Task: estimate the PBE+D3 result for AlPO4 in I-4.
Answer: volume of the unit cell 178.6 Å³ and number of formula units Z 2

Task: estimate the SevenNet-l3i5 (machine-learned potential) result for Na2AlH5 in P4/mmm.
Answer: volume of the unit cell 97.08 Å³, number of atoms in the cell 8 and volume per atom 12.14 Å³

Q: What does r²SCAN+rVV10 give for Sr(SeH)I in P6_3mc?
A: The volume of the unit cell (Z = 2) is 250.1 Å³.

Q: What does PET-OMat-S (machine-learned potential) give for V4Ru8Ga3Si in Pmmm?
A: The volume of the unit cell is 216.4 Å³, the number of atoms in the cell is 16 and the volume per atom is 13.53 Å³.

Q: What does LDA give for HfSSe in P3m1?
A: The volume of the unit cell is 65.85 Å³ and the number of formula units Z is 1.

Task: estimate the r²SCAN result for La2MgBi4 in P-4m2.
Answer: volume of the unit cell 232.3 Å³, number of atoms in the cell 7 and volume per atom 33.18 Å³

Task: estimate the HSE result for CdZn3S3Te in P3m1.
Answer: volume of the unit cell (8 atoms) 188.1 Å³

Q: What does GGA-PBEsol give for MoP in P-6m2?
A: The volume of the unit cell is 28.29 Å³, the number of formula units Z is 1 and the volume per atom is 14.14 Å³.

Q: What does WC give for defect chalcopyrite CdGa2Se4?
A: The volume of the unit cell is 354.1 Å³ and the number of formula units Z is 2.

Task: estimate the GGA-PBEsol result for rock-salt ScS in Fm-3m.
Answer: volume of the unit cell (Z = 4) 136.7 Å³ and volume per atom 17.09 Å³

Task: estimate the SevenNet-l3i5 (machine-learned potential) result for Ti3CoPd2Ge3 in Amm2.
Answer: volume of the unit cell (Z = 2) 271.8 Å³ and volume per atom 15.10 Å³

Q: What does r²SCAN give for ScTaPtZn in P4mm?
A: The volume of the unit cell is 68.43 Å³, the number of formula units Z is 1 and the volume per atom is 17.11 Å³.

Task: estimate the GGA-PBE result for Ru3Ir in P-6m2.
Answer: volume of the unit cell (4 atoms) 55.86 Å³

Q: What does CHGNet 0.3.0 (machine-learned potential) give for CrN in I4/mmm?
A: The volume of the unit cell (4 atoms) is 36.00 Å³.

Task: estimate the GGA-PBEsol result for BiNbO4 in Pnna.
Answer: volume of the unit cell (24 atoms) 331.4 Å³

Q: What does GGA-PBEsol give for Ge2Sc2Te5 in P-3m1?
A: The volume of the unit cell (9 atoms) is 248.0 Å³.